monoclinic HfO2, complex of substitutional Sr on the Hf site and substitutional In on the Hf site (SrHf–InHf); hybrid DFT (HSE06) (remark: the host may rearrange around In_Hf–Sr_Hf(+2); the host may rearrange around Sr_Hf(+2)); complex binding energy for In_Hf^{0} + Sr_Hf^{+2} -> (In_Hf-Sr_Hf)^{+2} (positive if bound) 0.28 eV
NbRu5 [#189]; PET-OMAD-S (machine-learned potential); C44 123.0 GPa; Voigt-Reuss-Hill Poisson ratio ν_VRH 0.301; longitudinal wave velocity of the polycrystalline aggregate 6.223 km s⁻¹; transverse sound velocity vt of the polycrystalline aggregate 3.317 km s⁻¹; Debye temperature from elastic wave velocities 458.3 K
Ca4SbPO [I4mm]; HSE06 + SOC; Seebeck coefficient Sa of the undoped material at 900 K -252 uV/K; intrinsic Scc(900 K) -389 uV/K
Y3Cu9Zn2 [#71]; DFT (r2SCAN); imaginary part of the dielectric constant due to interband transitions at 0.5 eV 115; imaginary part of the dielectric constant due to interband transitions at 0.75 eV 64; imaginary part of the dielectric constant due to interband transitions at 1 eV 44; imaginary part of the dielectric constant due to interband transitions at 1.25 eV 30; imaginary part of the dielectric constant due to interband transitions at 1.5 eV 20; imaginary part of the dielectric constant due to interband transitions at 2 eV 13
Ag(HF2)F2 [#63]; hybrid DFT (HSE06); calculated band gap 3.00 eV
scheelite-type YVO4 [#88]; DFT (r2SCAN); ε∞ (r2SCAN) 4.62
C4H8Cl2NpO3 [#15]; r²SCAN+rVV10 and HSE06; maximum polar LO phonon wavenumber 3139 cm^-1
Ba2InZrO6 [#225]; hybrid DFT (HSE06); calculated band gap in one spin channel 6.50 eV
Sr4MgRe2O12 [#166], hole-type charge carriers; r²SCAN + SOC; S at carrier concentration 1e+18 cm⁻³ and T = 600 K 824 uV/K; S at carrier concentration 1e+19 cm⁻³ and T = 600 K 626 uV/K; S at carrier concentration 1e+20 cm⁻³ and T = 600 K 427 uV/K; S at carrier concentration 1e+21 cm⁻³ and T = 600 K 230 uV/K
PbBe4HfO7 [#216]; DFT (r2SCAN); crystal density 7.22 g cm⁻³; cohesive energy 6.27 eV per atom
Li (100) contact to trigonal GeO2 (01-11), lattice match 2; r²SCAN+rVV10 with HSE06 band edges (remark: this method failed a lab check: a barrier's change between two metals on one substrate); Schottky barrier height for electrons 0.0856 eV; Schottky barrier height for holes 5.35 eV
film of Ni (001) on Mg2SiO4 (100); r²SCAN+rVV10 with HSE06 band edges; Schottky barrier height for electrons 3.03 eV
K3ZnF6 [#2]; PET-MAD-S 1.6 (machine-learned potential); lowest zone-center optical phonon frequency (negative if imaginary) 68.01 cm^-1
(110)-oriented defect chalcopyrite CdAl2Te4 surface [#82]; DFT (r2SCAN) (remark: may be polar); surface energy 0.48 J/m²
(10-12)-oriented MgZn2-type ZrOs2 surface; the study of adsorption in BEEF-vdW (on RPBE's structures); BEEF-vdW ensemble uncertainty in the O adsorption energy 0.31 eV; BEEF-vdW ensemble uncertainty in the N adsorption energy 0.35 eV; spread of the difference between the N* and O* binding energies across the BEEF-vdW ensemble 0.30 eV
MgPbS2 [C2/m], (100) surface, 5.6 Å film; mBEEF; surface ionization energy 5.04 eV